First-principles data

ZrTi₂Ru₃ (P4/mmm), (110) surface plane, 6.6 Å film by GGA-PBEsol => surface energy 2.6 J/m2
K₂TaWO₆ (Fm3̄m), (211) surface plane by r2SCAN meta-GGA => surface energy 1.2 J/m2